compound & symmetry & theory & remark & result \\
\hline
BiGaO3 & P21/c & GGA-PBEsol & - & volume of the unit cell (20 atoms) 284.0 Å³ \\
VNi2Sb3 & Cmcm & r2SCAN+rVV10 & - & volume of the unit cell (Z = 4) 434.6 Å³ \\
Fe2Pt3Ni & P4/mmm & SevenNet-l3i5 (machine-learned potential) & - & volume of the unit cell 82.30 Å³; number of atoms in the cell 6; volume per atom 13.72 Å³ \\
Li2Cu2HfS4 & C2/m & r²SCAN & - & volume of the unit cell 304.9 Å³; number of formula units Z 2; volume per atom 16.94 Å³ \\
CuIrSnS4 & Imma & PET-OMat-S (machine-learned potential) & - & volume of the unit cell 539.8 Å³; number of formula units Z 4 \\
Bi15Sc16TcO48 & P1 & r²SCAN & - & volume of the unit cell (80 atoms) 1092 Å³ \\
TiW3 & Immm & HSE & - & volume of the unit cell 126.1 Å³; number of atoms in the cell 8 \\
Sr2NI (strontium nitride iodide) & R-3m & GGA-PBEsol & - & volume of the unit cell (hexagonal axes, Z = 3) 314.0 Å³ \\
LiCa2YZr2Ti2O12 & P42 & r²SCAN & - & volume of the unit cell (40 atoms) 471.6 Å³ \\
Sr2SnSb2 & Cmc21 & GGA-PBEsol & - & volume of the unit cell (Z = 4) 668.5 Å³ \\
La2AlCrO6 & R-3 & r2SCAN+U & - & volume of the unit cell (hexagonal axes, 30 atoms) 340.5 Å³ \\
Ba2Ti5O9 & P4/mmm & r2SCAN+rVV10 & - & volume of the unit cell (Z = 1) 194.9 Å³ \\
pyrite-type silicon dioxide & - & r2SCAN+SOC & - & volume of the unit cell 87.72 Å³; number of atoms in the cell 12; volume per atom 7.310 Å³ \\
Nb2Ta3C5 & R3m & revPBE & - & volume of the unit cell (hexagonal axes, 30 atoms) 409.0 Å³; volume per atom 13.63 Å³ \\
Y4Ag3Sn & I4/mmm & r²SCAN & - & volume of the unit cell (Z = 2) 394.2 Å³ \\
RbLi2ScF6 & R-3c & r²SCAN & - & volume of the unit cell (hexagonal axes, 60 atoms) 923.4 Å³ \\
SeO4 & C2/c & DFT-LDA & not the ground state; doubtful: it relaxed to a cell whose proportions differ from the given one's by over 8% & volume of the unit cell 290.0 Å³; number of formula units Z 4; volume per atom 14.50 Å³ \\
NaKS & P4/nmm & GGA-PBEsol & - & volume of the unit cell 163.5 Å³; number of formula units Z 2 \\
YAlC & Cmcm & optB86b-vdW & - & volume of the unit cell (Z = 4) 212.4 Å³ \\
NaAl22As13Te14 & F-43m & HSE & - & volume of the unit cell (200 atoms) 5364 Å³ \\
Ag4Cd & Immm & r²SCAN & - & volume of the unit cell 178.3 Å³; number of formula units Z 2; volume per atom 17.83 Å³ \\
Mg5Rh2Pt4Sn & P4/mmm & GGA-PBEsol & - & volume of the unit cell 185.6 Å³; number of atoms in the cell 12 \\
W2Ni6MgZn3 & I4mm & GGA-PBEsol & - & volume of the unit cell 294.2 Å³; number of formula units Z 2; volume per atom 12.26 Å³ \\
Sc2O3 (scandium(III) oxide) & R-3 & GGA-PBEsol & - & volume of the unit cell (hexagonal axes, 30 atoms) 364.0 Å³ \\